Calculated properties

delafossite AgInO2 (R-3m, No. 166), under biaxial strain of +1% in the (0001) plane | PBEsol (remark: doubtful: the gap is so narrow that the bands may be inverted) | reciprocal of the direction-averaged inverse hole effective mass: 1.250 m_e
hexagonal La2O2S, P = 8 GPa | PBEsol | reciprocal of the direction-averaged inverse hole effective mass: 1.579 m_e | Hill shear modulus: 59.73 GPa | Hill Young's modulus EH: 157.2 GPa | elastic tensor component C11: 217.8 GPa | elastic tensor component C12: 118.5 GPa
2H-WSSe | GLLB-SC | reciprocal of the direction-averaged inverse hole effective mass: 0.731 m_e
β-SrCN2, under biaxial strain of -0.8% in the (0001) plane | mBJ | reciprocal of the direction-averaged inverse hole effective mass: 1.039 m_e
zinc-blende BP (F-43m), at 8 GPa | PBEsol | reciprocal of the direction-averaged inverse hole effective mass: 0.278 m_e
tetragonal PbTiO3 (P4mm) | PBEsol | reciprocal of the direction-averaged inverse hole effective mass: 0.469 m_e | Hill shear modulus: 46.88 GPa | Hill Young's modulus EH: 118.0 GPa | elastic tensor component C11: 250.2 GPa | elastic tensor component C12: 104.6 GPa [experimental value: Young's modulus 81 GPa (298 K), C11 235 GPa (single crystal, Brillouin scattering), C12 90 GPa (tetragonal)]
rhombohedral Sc2LaAlO6 (R3, No. 146), at the lattice parameters of Sc2InAlO6 | MS2 | reciprocal of the direction-averaged inverse hole effective mass: 1.745 m_e
cubic CsHgF3 (Pm-3m, No. 221), at the lattice parameters of CsCdF3 | revPBE (remark: doubtful) | reciprocal of the direction-averaged inverse hole effective mass: 0.861 m_e
rhombohedral LaBiAl2O6 (R32, No. 155) | PBE | reciprocal of the direction-averaged inverse hole effective mass: 1.874 m_e
ZnTe (F-43m) | LAK | reciprocal of the direction-averaged inverse hole effective mass: 0.235 m_e [experimental value: hole mass 0.68 m_e]
antifluorite Rb2Se (Fm-3m, No. 225), (001) biaxial strain, ε∥ = +2.4%, ε⊥ = 0 | r²SCAN (remark: doubtful) | reciprocal of the direction-averaged inverse hole effective mass: 2.772 m_e
trigonal GaAl2P2As (P3m1, No. 156) | GLLB-SC | reciprocal of the direction-averaged inverse hole effective mass: 0.320 m_e
orthorhombic Tl2Ga2SeTe3 (Cmmm, No. 65) | PBE | reciprocal of the direction-averaged inverse hole effective mass: 0.546 m_e | ΔE vs. Fmm2 order: -0.295 meV/atom
LiF, (111) biaxial strain, ε∥ = +1%, ε⊥ = 0 | PBEsol+D3(BJ) (remark: doubtful) | reciprocal of the direction-averaged inverse hole effective mass: 2.295 m_e
c-BN, under biaxial strain of -0.5% in the (111) plane | WC | reciprocal of the direction-averaged inverse hole effective mass: 0.523 m_e
anti-Ruddlesden–Popper Ca4As2O (I4/mmm, No. 139) | revPBE | reciprocal of the direction-averaged inverse hole effective mass: 0.350 m_e